{"formula": "Tl2MnBr2Cl2", "sg": "C2/m", "xc": "r2SCAN+U+rVV10", "electron DOS effective mass [m₀]": 0.74, "effective conduction band density of states (300 K) [cm⁻³]": 1.6e+19, "spacing of the two lowest conduction bands in the spin channel of the CBM [eV]": 0.31, "effective mass of a hole (m*_h) [m₀]": 0.99, "hole DOS effective mass [m₀]": 1.4, "valence band effective density of states N_v at 300 K [cm⁻³]": 4.1e+19}
{"formula": "Mg3Mn5O4(BO3)4", "sg": "P1", "xc": "r2SCAN+U", "electron DOS effective mass [m₀]": 5.7, "effective conduction band density of states (300 K) [cm⁻³]": 3.4e+20, "spacing of the two lowest conduction bands in the spin channel of the CBM [eV]": 0.10, "energy separation to the opposite-spin conduction band minimum [eV]": 0.11, "effective mass of a hole (m*_h) [m₀]": 5.9, "hole DOS effective mass [m₀]": 4.0}
{"formula": "Mg2In3VS8", "sg": "R-3m", "xc": "r2SCAN", "electron DOS effective mass [m₀]": 7.0, "effective conduction band density of states (300 K) [cm⁻³]": 4.6e+20, "spacing of the two lowest conduction bands in the spin channel of the CBM [eV]": 0.81, "effective mass of a hole (m*_h) [m₀]": 3.3, "hole DOS effective mass [m₀]": 3.8, "valence band effective density of states N_v at 300 K [cm⁻³]": 1.9e+20}
{"formula": "C5H8AgBrN2", "sg": "C2/m", "xc": "r2SCAN+rVV10", "electron DOS effective mass [m₀]": 4.2, "effective conduction band density of states (300 K) [cm⁻³]": 2.2e+20, "energy separation to the next conduction band [eV]": 1.29, "effective mass of a hole (m*_h) [m₀]": 1.3, "hole DOS effective mass [m₀]": 2.2, "valence band effective density of states N_v at 300 K [cm⁻³]": 8.3e+19}
{"formula": "Sn2P2S6", "sg": "P21/c", "xc": "r2SCAN", "electron DOS effective mass [m₀]": 1.3, "effective conduction band density of states (300 K) [cm⁻³]": 3.8e+19, "energy separation to the next conduction band [eV]": 0.34, "effective mass of a hole (m*_h) [m₀]": 0.90, "hole DOS effective mass [m₀]": 2.7, "valence band effective density of states N_v at 300 K [cm⁻³]": 1.1e+20}
{"formula": "C6H5Cl3Se", "sg": "P-1", "xc": "r2SCAN+rVV10", "electron DOS effective mass [m₀]": 2.5, "effective conduction band density of states (300 K) [cm⁻³]": 1e+20, "energy separation to the next conduction band [eV]": 0.03, "effective mass of a hole (m*_h) [m₀]": 3.7, "hole DOS effective mass [m₀]": 5.9, "valence band effective density of states N_v at 300 K [cm⁻³]": 3.6e+20}
{"formula": "Rb2CuAsO4", "sg": "P2_1/m", "xc": "r2SCAN", "electron DOS effective mass [m₀]": 0.66, "effective conduction band density of states (300 K) [cm⁻³]": 1.3e+19, "energy separation to the next conduction band [eV]": 1.14, "effective mass of a hole (m*_h) [m₀]": 1.8, "hole DOS effective mass [m₀]": 7.0, "valence band effective density of states N_v at 300 K [cm⁻³]": 4.7e+20}
{"formula": "Tl2HI2", "sg": "C2/m", "xc": "r2SCAN+rVV10", "electron DOS effective mass [m₀]": 1.3, "effective conduction band density of states (300 K) [cm⁻³]": 3.5e+19, "energy separation to the next conduction band [eV]": 0.64, "effective mass of a hole (m*_h) [m₀]": 1.0, "hole DOS effective mass [m₀]": 1.2, "valence band effective density of states N_v at 300 K [cm⁻³]": 3.3e+19}
{"formula": "CsBiCuF6", "sg": "P1", "xc": "r2SCAN", "electron DOS effective mass [m₀]": 7.1, "effective conduction band density of states (300 K) [cm⁻³]": 4.8e+20, "spacing of the two lowest conduction bands in the spin channel of the CBM [eV]": 2.45, "energy separation to the opposite-spin conduction band minimum [eV]": 2.51, "hole DOS effective mass [m₀]": 18, "valence band effective density of states N_v at 300 K [cm⁻³]": 2e+21}
{"formula": "cubic praseodymium orthoaluminate", "xc": "r2SCAN", "electron DOS effective mass [m₀]": 0.66, "effective conduction band density of states (300 K) [cm⁻³]": 1.3e+19, "energy separation to the next conduction band [eV]": 0.00, "effective mass of a hole (m*_h) [m₀]": 1.5, "hole DOS effective mass [m₀]": 3.0, "valence band effective density of states N_v at 300 K [cm⁻³]": 1.3e+20}
{"formula": "γ-ammonium bromide", "sg": "P4/nmm", "xc": "r2SCAN+rVV10", "electron DOS effective mass [m₀]": 0.34, "effective conduction band density of states (300 K) [cm⁻³]": 5e+18, "energy separation to the next conduction band [eV]": 1.19, "effective mass of a hole (m*_h) [m₀]": 1.9, "hole DOS effective mass [m₀]": 5.1, "valence band effective density of states N_v at 300 K [cm⁻³]": 2.9e+20}
{"formula": "CsCdP3O9", "sg": "Pnma", "xc": "r2SCAN", "electron DOS effective mass [m₀]": 0.53, "effective conduction band density of states (300 K) [cm⁻³]": 9.6e+18, "energy separation to the next conduction band [eV]": 0.75, "effective mass of a hole (m*_h) [m₀]": 2.8, "hole DOS effective mass [m₀]": 5.4, "valence band effective density of states N_v at 300 K [cm⁻³]": 3.1e+20}
{"formula": "Li3Ce3USe8", "sg": "R-3m", "xc": "r2SCAN+rVV10", "electron DOS effective mass [m₀]": 7.0, "effective conduction band density of states (300 K) [cm⁻³]": 4.7e+20, "spacing of the two lowest conduction bands in the spin channel of the CBM [eV]": 0.08, "energy separation to the opposite-spin conduction band minimum [eV]": 0.67, "hole DOS effective mass [m₀]": 21, "valence band effective density of states N_v at 300 K [cm⁻³]": 2.5e+21}
{"formula": "K3Y2PuSe6", "sg": "C2/m", "xc": "r2SCAN+rVV10", "electron DOS effective mass [m₀]": 13, "effective conduction band density of states (300 K) [cm⁻³]": 1.2e+21, "spacing of the two lowest conduction bands in the spin channel of the CBM [eV]": 0.00, "energy separation to the opposite-spin conduction band minimum [eV]": 0.61, "hole DOS effective mass [m₀]": 18, "valence band effective density of states N_v at 300 K [cm⁻³]": 1.8e+21}
{"formula": "dipotassium hydrogen cyanurate", "sg": "Cmcm", "xc": "r2SCAN", "electron DOS effective mass [m₀]": 6.2, "effective conduction band density of states (300 K) [cm⁻³]": 3.8e+20, "energy separation to the next conduction band [eV]": 0.22, "effective mass of a hole (m*_h) [m₀]": 9.5, "hole DOS effective mass [m₀]": 11, "valence band effective density of states N_v at 300 K [cm⁻³]": 9.8e+20}
{"formula": "Bi4In2S9", "sg": "P-3c1", "xc": "r2SCAN+rVV10", "electron DOS effective mass [m₀]": 0.32, "effective conduction band density of states (300 K) [cm⁻³]": 4.6e+18, "energy separation to the next conduction band [eV]": 0.13, "effective mass of a hole (m*_h) [m₀]": 0.74, "hole DOS effective mass [m₀]": 0.76, "valence band effective density of states N_v at 300 K [cm⁻³]": 1.6e+19}